compound, symmetry, theory, result
TaWMoAs3, P3m1, revTPSS, unit cell volume (Z = 1) 97.44 Å³
GaAlN2, R3m, DFT (PBEsol), cell volume (hexagonal axes) 131.1 Å³; number of formula units Z 3; volume per atom 10.92 Å³
A15 V₃Au, Pm3̄n, r2SCAN meta-GGA, unit-cell volume 113.4 Å³; number of formula units Z 2
ZnSe, Cmc21, HSE06 hybrid DFT, volume of the unit cell (Z = 4) 185.5 Å³; volume per atom 23.18 Å³
Ru5Rh, C2/m, DFT (PBEsol), conventional cell volume (12 atoms) 160.7 Å³; volume per atom 13.39 Å³
Na₂Ca₃Sb₄, P2₁/c, DFT (PBEsol), volume of the unit cell (18 atoms) 512.5 Å³
alpha-PbO2-type TiO₂, -, r2SCAN+rVV10, unit cell volume 121.8 Å³; number of atoms in the cell 12
KLuS₂, R3̄m, PBEsol+D3(BJ), cell volume (hexagonal axes) 274.9 Å³; number of atoms in the cell 12
Mo, Im-3m, PET-MAD-S 1.6 (machine-learned potential), cell volume (2 atoms) 31.62 Å³
NpAlGa, P63/mmc, PET-OMat-S (machine-learned potential), conventional cell volume (6 atoms) 113.5 Å³
InGaAs₂, Cmmm, DFT (PBEsol), cell volume V 323.4 Å³; number of atoms in the cell 16; volume per atom 20.22 Å³
GaSbO₂, P6₃/mmc, r2SCAN meta-GGA, unit-cell volume (8 atoms) 108.7 Å³